First-principles data

Task: estimate the PBEsol result for Sc2Cr3Si4 (Pnma).
Answer: net spin moment 0.00 Bohr magnetons per atom

Q: What does r²SCAN+rVV10 give for BaPb2Sb (P4/mmm)?
A: The net spin moment is 0.00 Bohr magnetons per atom.

Task: estimate the PBE result for TlMnCrF6 (F-43m).
Answer: net spin moment 0.89 Bohr magnetons per atom

Q: What does r2SCAN give for LaBeN2 (C2/m)?
A: The net spin moment is 0.00 Bohr magnetons per atom.

Task: estimate the r²SCAN+rVV10 result for Fr3AuPb4 (P-4m2).
Answer: net spin moment 0.00 Bohr magnetons per atom

Task: estimate the r²SCAN+rVV10 result for TlAgSe (P-62m).
Answer: net spin moment 0.00 Bohr magnetons per atom

Q: What does PBEsol give for Bi2Nb3S6 (P-62m)?
A: The net spin moment is 0.00 Bohr magnetons per atom.

Q: What does r2SCAN give for Mn2TaN4 (Fd-3m)?
A: The net spin moment is 0.57 Bohr magnetons per atom.

Task: estimate the r2SCAN result for Li2O (Fm-3m).
Answer: net spin moment 0.00 Bohr magnetons per atom

Q: What does r2SCAN give for Li3Mn4Ni4Ge4 (P-43m)?
A: The net spin moment is 1.01 Bohr magnetons per atom.

Q: What does r²SCAN+rVV10 give for Ba3P14 (C2/m)?
A: The net spin moment is 0.00 Bohr magnetons per atom.

Task: estimate the HSE06 result for Rb2Ti6O13 (C2/m).
Answer: net spin moment 0.00 Bohr magnetons per atom

Task: estimate the r2SCAN result for NaLiHg2 (Cmcm).
Answer: net spin moment 0.00 Bohr magnetons per atom

Task: estimate the r2SCAN result for TbTl9 (P2/m) (remark: 4f moments left out).
Answer: net spin moment 0.00 Bohr magnetons per atom

Q: What does r2SCAN give for YAgO2 (R-3m)?
A: The net spin moment is 0.00 Bohr magnetons per atom.

Task: estimate the r²SCAN+rVV10 result for CsAl2S3Br (C2).
Answer: net spin moment 0.00 Bohr magnetons per atom

Task: estimate the PBE result for Hf3Ge2 (P4/mbm).
Answer: net spin moment 0.00 Bohr magnetons per atom

Q: What does r2SCAN give for BaPtAl (P213)?
A: The net spin moment is 0.00 Bohr magnetons per atom.

Q: What does r²SCAN+rVV10 give for TlGeI2Cl (Pc)?
A: The net spin moment is 0.00 Bohr magnetons per atom.

Q: What does PBEsol give for Pd2Al3Ge4 (I4/mmm)?
A: The net spin moment is 0.00 Bohr magnetons per atom.

Task: estimate the r2SCAN result for Bi3AsO6 (R-3m).
Answer: net spin moment 0.00 Bohr magnetons per atom

Q: What does r2SCAN give for KMg2AlS4 (I-42m)?
A: The net spin moment is 0.00 Bohr magnetons per atom.

Q: What does r²SCAN+rVV10 give for HeK2SiF6 (Fm-3m)?
A: The net spin moment is 0.00 Bohr magnetons per atom.

Task: estimate the HSE06 result for LiHgB3O6 (P21/c).
Answer: net spin moment 0.00 Bohr magnetons per atom